DFT results

Formula	Symmetry	Method	Result
Sc8OsAg2	C2/m	r2SCAN	ε″ (interband, 3 eV) 13; ε″ (interband, 5 eV) 5.2
Cu4GaGe	Imma, orthorhombic	r2SCAN	ε″ (interband, 0.5 eV) 83; ε″ (interband, 0.75 eV) 65; ε″ (interband, 1 eV) 63; ε″ (interband, 1.25 eV) 46; ε″ (interband, 1.5 eV) 34; ε″ (interband, 2 eV) 16